Computed values

| compound | symmetry | functional | unit cell volume [Å³] | number of formula units Z |
|---|---|---|---|---|
| In2O | P6222 | DFT-r2SCAN | 205.3 | 3 |